Simulation summary

Compound & Space group & Theory & Remark & Result \\
\hline
Al2 Mn1 O6 Pb1 & R3 & r²SCAN & not the ground state & volume 10.3 Å3/atom \\
Ti2MnIr & Fm-3m & r²SCAN & - & stiffness matrix element C$_{11}$ 432 GPa; stiffness matrix element C$_{12}$ 124 GPa; stiffness matrix element C$_{44}$ 93.0 GPa \\